First-principles data

Crystal & Space group & System & Functional & Result \\
\hline
AgAlSeS & Cc & - & r2SCAN+rVV10 & r2SCAN phonon thermal conductivity in the a direction at 300 K from Boltzmann transport theory 0.74 W/(m·K); r2SCAN lattice thermal conductivity κ$_L$ in the b direction at 300 K from the phonon Boltzmann equation 0.67 W/(m·K); κ$_{ph}$ ∥ c (300 K, BTE, r2SCAN) 0.85 W/(m·K); MFP below which phonons contribute 50% of κ$_{lat}$ at 300 K (r²SCAN, BTE) 3.7 nm; isotopically pure average lattice thermal conductivity at 300 K (r2SCAN, BTE) 0.73 W/(m·K); 4-phonon to total scattering rate ratio for heat-carrying modes (phonon BTE, r2SCAN, 300 K) 29.1 % \\
CdYKTe$_3$ & Cmcm & - & r2SCAN+rVV10 & average Bader volume of K 22.8 Å^3; average Bader volume of Y 16.6 Å^3; average Bader volume of Cd 22.0 Å^3; average Bader volume of Te 47.1 Å^3 \\
InLa & Cmcm & - & r2SCAN meta-GGA & (ρλ)_max (worst transport axis) 43.4 ×10⁻¹⁶ Ω m² \\
ZnTa$_8$ & - & (110)-oriented film, approx. thickness 14 Å, Ti instead of the outermost Ta & PBEsol+DMFT & long-time d-shell moment in the paramagnet (maximum over sites) 0.513 μB; maximum short-time (τ = 0) d-shell moment 1.764 μB; quasiparticle mass enhancement 1.267 \\